When orthorhombic selenious anhydride (SeO₂) (space group No. 33) is calculated with r2SCAN+rVV10, the unit-cell volume is 182.2 Å³, the number of formula units Z is 4 and the volume per atom is 15.18 Å³.
We ran PBEsol on orthorhombic Ba₂TiPbO₆ (space group No. 38) and found that its unit-cell volume is 290.4 Å³ and its number of atoms in the cell is 20.